| Crystal | Space group | Theory | Remark | Result |
|---|---|---|---|---|
| Nb1 Pd12 Ta1 Zn2 | I4/mmm | HSE06 | - | unit cell volume (32 atoms) 477.6 Å³ |
| Li1 P1 Sn1 | P3m1 | rev-vdW-DF2 | - | unit cell volume 67.54 Å³; number of formula units Z 1 |
| Ag3 Sr2 | Immm | HSE06 | doubtful: it relaxed to a cell whose proportions differ from the given one's by over 8% | volume of the unit cell (10 atoms) 284.9 Å³; volume per atom 28.49 Å³ |
| As1 Ga1 In2 Sb2 | Imm2 | PBEsol | - | volume of the unit cell 363.9 Å³; number of atoms in the cell 12; volume per atom 30.33 Å³ |
| CoNi2B3 | Amm2 | PBE | - | unit-cell volume (24 atoms) 191.7 Å³; volume per atom 7.986 Å³ |
| Al1 Ni3 Pd3 Ti5 | Imm2 | r2SCAN | - | cell volume V (24 atoms) 341.8 Å³; volume per atom 14.24 Å³ |
| Al2 Cu1 Ti1 | I-4m2 | PBEsol | - | volume of the conventional unit cell 116.4 Å³; number of formula units Z 2 |
| Ag2 Ba1 Eu1 P2 | P-3m1 | r2SCAN | - | unit cell volume 144.5 Å³; number of atoms in the cell 6 |
| O1 V1 | Pmmn | r²SCANh | - | unit cell volume (Z = 2) 39.28 Å³ |
| Mo1 Pt1 Ti1 | Cmmm | SevenNet-l3i5 (machine-learned potential) | doubtful: it relaxed to a cell whose proportions differ from the given one's by over 8% | volume of the unit cell (12 atoms) 188.7 Å³ |
| Bi1 Te1 Y2 | P63/mmc | r²SCAN+rVV10 | - | cell volume 243.4 Å³; number of formula units Z 2 |
| C2 N4 Zr1 | Pbcn | r²SCAN+D4 | - | volume of the unit cell 429.5 Å³; number of formula units Z 4 |
| C2 Hf3 Se2 Ti1 | P-3m1 | r2SCAN | - | cell volume (16 atoms) 243.6 Å³ |
| As3 Ga2 In1 | Cm | LDA | - | unit cell volume 288.2 Å³; number of atoms in the cell 12 |
| Cl3 Ir1 Te6 | R-3c | r²SCAN+rVV10 | - | unit-cell volume (hexagonal axes) 1752 Å³; number of atoms in the cell 60; volume per atom 29.20 Å³ |
| rock-salt NbC | Fm-3m | PBEsol | - | cell volume V (Z = 4) 87.80 Å³ |
| Mn1 Re3 Ta2 | P63/mmc | r2SCAN | - | cell volume V 188.9 Å³; number of formula units Z 2 |
| NbMn2 Laves phase | - | PBEsol | - | unit cell volume (12 atoms) 152.6 Å³ |
| La1 O6 Sn2 Ta1 | C2/m | SevenNet-l3i5+D3(BJ) (machine-learned potential) | - | unit-cell volume (20 atoms) 311.4 Å³ |
| Al2 As1 Sb1 | P-4m2 | PBEsol | - | unit-cell volume 104.0 Å³; number of atoms in the cell 4 |
| YCrO4 | I41/amd | HSE06 | - | unit-cell volume 314.4 Å³; number of atoms in the cell 24 |
| Pb2 Se1 Te1 | P-6m2 | HISS+SOC | - | cell volume 467.4 Å³; number of atoms in the cell 12 |
| Ag1 Cu4 Sn1 | F-43m | SevenNet-l3i5 (machine-learned potential) | - | unit cell volume 349.6 Å³; number of formula units Z 4; volume per atom 14.57 Å³ |
| Bi5 La3 Ti1 | P63/mcm | r2SCAN | - | unit cell volume (Z = 2) 541.4 Å³ |